Calculations on BaMg2Ge in P4/nmm with r²SCAN yield an average Bader volume per Ba atom of 30.1 Å3, an average Bader volume per Mg atom of 19.2 Å3 and an average Bader volume per Ge atom of 45.9 Å3. With r²SCAN, we obtain for Sm3FeAlS7 in P6_3 a highest spin magnetic moment μ_spin in any atom-centred sphere with 4f moments left out of 3.34 μ_B, a mean spin splitting ⟨ΔE_s⟩ of the filled bands (topmost 1 eV) of 0.017 eV, an average spin splitting in the lowest 1 eV of unoccupied states of 0.009 eV and an energy change from the most favourable altermagnetic order to the most favourable competing order of 0.0 meV per magnetic atom. Calculations on Tb3ReB7 in Cmcm with r²SCAN yield a G of 142 GPa, a modulus of elasticity of 336 GPa, a negative ratio of transverse to axial strain of 0.18, a volumetric mass density of 9.30 g/cm³, a bulk modulus of 175 GPa and a universal anisotropy index A^U of 0.08. Calculations on Ca2ScNi3As4 in P-4m2 with r²SCAN yield an EFG V_zz (Ca) of 0.43 ×10²¹ V/m², a η_Q(Ca) of 0.49, a magnitude of the Ca quadrupole coupling constant of 0.428 MHz, a max. NQR freq. (Ca) of 0.089 MHz, an EFG V_zz (Sc) of 0.74 ×10²¹ V/m² and a η_Q(Sc) of 0.00. With r2SCAN+rVV10, we obtain for C11H19ClN2Pd in P-1 a calculated minimum direct band gap of 2.81 eV. Calculations on TlAlThS4 in P2_1/m with r2SCAN + SOC yield a magnitude of the valence-band spin splitting of 0.00 meV, a spin-splitting parameter α of the valence band of 0.00 eV Å, a spin-splitting energy ΔE (CB) of 0.00 meV and a spin-splitting coefficient α for conduction electrons of 0.00 eV Å. With r²SCAN, we obtain for Sr2Fe2As2N in C2/m an energy separation to the next valence band of the same spin of 0.00 eV. Calculations on Ba3PbSn2O9 in P-3m1 with r²SCAN yield a m* of holes parallel to the (001) plane of 2.0 mₑ and a hole effective mass along [001] of 2.1 mₑ. With r2SCAN+rVV10, we obtain for orthorhombic AlGaN2(010) [wurtzite (10-10)] covered by marcasite-type NiSb2(010) a shortest interfacial contact distance of 2.17 Å and a dipole potential step across the interface of 0.20 eV. Calculations on Nb4AuZnC2 in P-6m2 (with the lattice vectors of Nb4AuAlC2) with optB88-vdW yield a calculated band gap of 0.00 eV. With r²SCAN, we obtain for Pd2Au2In3 in Cmmm a hyperbolic bandwidth of 0.00 eV and an interband ε_2 averaged over 800–2500 nm of 35. With r²SCAN, we obtain for La2Pd2Al3 in C2/m a DOS at the Fermi level of 0.64 per eV per atom. With r²SCAN, we obtain for the (021) facet of koutekite (Cu5As2) (terminated by 2 Cu, with CuAs2 beneath) an azimuthally averaged tensile surface stress of 0.8 N/m. Calculations on ZnNi2IrO6 in R3 with r2SCAN+U yield a μ_0M of 0.11 T. Calculations on Tl5Sb2Br12 in C2/m with r2SCAN+rVV10 yield a bromine 4p occupation number per atom of 5.3 and a bromine 4p band centre (filled states only, valence band top at zero) of -2.60 eV. With B3PW91, we obtain for HfTiN2O in I4mm a calculated E_g^dir of 2.893 eV.